Simulation summary

hexagonal CaMgGa₄ (space group P-6m2, hexagonal) | r²SCAN | permittivity at 633 nm (ε1) 23 | permittivity at 633 nm (ε2) 42
orthorhombic BaNi₂N₄ (space group Cmmm, orthorhombic) | r²SCAN | permittivity at 633 nm (ε1) 4.7 | permittivity at 633 nm (ε2) 9.0
La3PSe2 (space group C2/c) | r²SCAN+rVV10 | permittivity at 633 nm (ε1) 2.2 | permittivity at 633 nm (ε2) 1.4
orthorhombic YFeNi₄ (space group Cmmm, orthorhombic) | r²SCAN | permittivity at 633 nm (ε1) -6.1 | permittivity at 633 nm (ε2) 21
tetragonal Ba₂PtSbN (space group P4/mmm, tetragonal) | r²SCAN+rVV10 | permittivity at 633 nm (ε1) 3.7 | permittivity at 633 nm (ε2) 4.7
tetragonal RuPdIn₂ (space group P4/mmm, tetragonal) | r²SCAN | permittivity at 633 nm (ε1) 0.06 | permittivity at 633 nm (ε2) 13
tetragonal EuHfRh₂ (space group P4/mmm, tetragonal) | r²SCAN | permittivity at 633 nm (ε1) -3.1 | permittivity at 633 nm (ε2) 13
cubic Sc₂PdGa (space group Fm-3m, cubic) | r²SCAN | permittivity at 633 nm (ε1) 2.1 | permittivity at 633 nm (ε2) 8.2
tetragonal FePd₆Ga (space group P4/mmm, tetragonal) | r²SCAN | permittivity at 633 nm (ε1) -9.5 | permittivity at 633 nm (ε2) 30
monoclinic La₃Ru₂Si₄ (space group C2/m, monoclinic) | r²SCAN | permittivity at 633 nm (ε1) 2.5 | permittivity at 633 nm (ε2) 15
Hf6RuIn2 (space group P-62m) | r²SCAN | permittivity at 633 nm (ε1) 2.9 | permittivity at 633 nm (ε2) 17
PaTcSiH2 (space group Cmcm) | r²SCAN | permittivity at 633 nm (ε1) -0.30 | permittivity at 633 nm (ε2) 23
rhombohedral PdTi₃Se₆ (space group R-3, rhombohedral) | r²SCAN | permittivity at 633 nm (ε1) 2.3 | permittivity at 633 nm (ε2) 13
hexagonal tantalum phosphide (space group P-6m2, hexagonal) | r²SCAN | permittivity at 633 nm (ε1) 13 | permittivity at 633 nm (ε2) 22
orthorhombic La₂Pd₅ (space group Cccm, orthorhombic) | r²SCAN | permittivity at 633 nm (ε1) 5.3 | permittivity at 633 nm (ε2) 15
cubic Ti₂MnPt (space group Fm-3m, cubic) | r²SCAN | permittivity at 633 nm (ε1) -5.3 | permittivity at 633 nm (ε2) 17